DFT results

[PBEsol] Al4NSb3 in I-42m, +4.5% uniaxial strain along [110], other dimensions held (remark: without LO-TO splitting): highest zone-center phonon frequency = 529 cm⁻¹
[LAK] Ag₂GeS₃ in Cmc2₁, No. 36: formation energy = -0.38 eV per atom [lab value: formation enthalpy -198 kJ/mol (298 K, EMF)]
[r²SCAN+SOC] BaReN₃ in C2/c, No. 15: valence spin splitting = 0.00 meV, valence spin splitting coefficient α = 0.00 eV Å, conduction spin splitting = 0.00 meV, conduction spin splitting coefficient α = 0.00 eV Å
[r2SCAN] Sc3RuPd2Ge3 in Amm2: nearest neighbours (Ru–Ge) = 2.49 Å, nearest neighbours (Pd–Ge) = 2.57 Å, nearest neighbours (Sc–Ge) = 2.77 Å
[r²SCAN+U] AlCrF₆ (0001) in R-3, No. 148, terminated by a half-occupied layer of Cr, with 3 F beneath, from the bulk band edges: surface ionization energy = 9.39 eV
[BLYP] Pt₇Ag₅ (100) in P2/m, No. 10, 17.8 Å slab: density of states within about 0.2 eV of the Fermi level = 0.906 states/eV per atom
[r2SCAN] Cr₂V₂O₂(BO₄)(PO₄) in C2, No. 5: density = 4.14 g/cm³, cohesive energy = 5.90 eV/atom
[MACE-MPA-0 (machine-learned potential)] Ti₂TaC₂ in C2/c, No. 15: lowest optical phonon at the zone centre (negative if imaginary) = 119.8 cm⁻¹